crystal	space group	functional	remark	result
Rb4InGa5	Imm2	DFT (PBEsol)	-	volume of the unit cell 609.3 Å³; number of atoms in the cell 20
orthorhombic N2VZr	Pmmm	SevenNet-0 (machine-learned potential)	-	volume of the unit cell 43.26 Å³; number of atoms in the cell 4; volume per atom 10.82 Å³
MgHfFe4	F-43m	HISS	doubtful	unit cell volume (Z = 4) 375.8 Å³
B2 PtTi	-	WC	-	unit-cell volume (2 atoms) 31.08 Å³; volume per atom 15.54 Å³
hexagonal Br2HY	P6_3/mmc	HSE06+D3	-	conventional cell volume 180.9 Å³; number of atoms in the cell 8
antiperovskite InNSc3	-	PET-OMAD-S (machine-learned potential)	-	unit cell volume (Z = 1) 86.04 Å³; volume per atom 17.21 Å³
trigonal AlIn2N6Sc3	P31m	DFT (PBEsol)	-	unit-cell volume 165.4 Å³; number of atoms in the cell 12; volume per atom 13.78 Å³
Ba2ScSbO6	Fm-3m	SevenNet-l3i5 (machine-learned potential)	-	unit cell volume 575.1 Å³; number of formula units Z 4; volume per atom 14.38 Å³